{"formula": "Sr4ScO5", "sg": "I4/m", "xc": "PET-OMat, harmonic, at constant volume, on a structure that the potential relaxed and DFT didn't", "harmonic heat capacity at 298 K by a learned potential [J/(mol K)]": 220}
{"formula": "ZrTa3C4", "sg": "I4/mmm", "case": "element: Ta", "xc": "a learned potential, harmonic, at constant volume, without any electrons' part, on a structure that the potential relaxed and DFT didn't", "harmonic heat capacity at 298 K by a learned potential [J/(mol K)]": 145.6}
{"formula": "IrSF", "sg": "P6_1", "xc": "PET-MAD, harmonic, at constant volume, on a structure that the potential relaxed and DFT didn't", "harmonic heat capacity at 298 K by a learned potential [J/(mol K)]": 62.7}
{"formula": "Sr5Sn2Ge", "sg": "Ima2", "xc": "PET-MAD, harmonic, at constant volume, on a structure that the potential relaxed and DFT didn't", "harmonic heat capacity at 298 K by a learned potential [J/(mol K)]": 195.2}
{"formula": "CoSbO2(PO4)", "sg": "P-1", "xc": "PET-OMat, harmonic, at constant volume, on a structure that the potential relaxed and DFT didn't", "harmonic heat capacity at 298 K by a learned potential [J/(mol K)]": 158.4}
{"formula": "BaLaSbO5", "sg": "P2_1/c", "xc": "PET-OMat, harmonic, at constant volume, on a structure that the potential relaxed and DFT didn't", "harmonic heat capacity at 298 K by a learned potential [J/(mol K)]": 164.8}
{"formula": "Gd2Mg2O5", "sg": "P-3m1", "xc": "PET-OMat, harmonic, at constant volume, on a structure that the potential relaxed and DFT didn't", "harmonic heat capacity at 298 K by a learned potential [J/(mol K)]": 181.8}
{"formula": "Y2RuO5", "sg": "C2/m", "xc": "PET-OMat, harmonic, at constant volume, on a structure that the potential relaxed and DFT didn't", "harmonic heat capacity at 298 K by a learned potential [J/(mol K)]": 160.0}
{"formula": "InGaAl2O6", "sg": "C2/c", "xc": "a learned potential, harmonic, at constant volume, without any electrons' part, on a structure that the potential relaxed and DFT didn't", "harmonic heat capacity at 298 K by a learned potential [J/(mol K)]": 172}
{"formula": "TaCN3", "sg": "P63/m", "xc": "PET-MAD, harmonic, at constant volume, on a structure that the potential relaxed and DFT didn't", "harmonic heat capacity at 298 K by a learned potential [J/(mol K)]": 71.5}
{"formula": "Li2Sc3P3S", "sg": "P3m1", "xc": "a learned potential, harmonic, at constant volume, without any electrons' part, on a structure that the potential relaxed and DFT didn't", "harmonic heat capacity at 298 K by a learned potential [J/(mol K)]": 192.6}
{"formula": "La3SiTe2", "sg": "I4/mmm", "xc": "a learned potential, harmonic, at constant volume, without any electrons' part, on a structure that the potential relaxed and DFT didn't", "harmonic heat capacity at 298 K by a learned potential [J/(mol K)]": 144.6}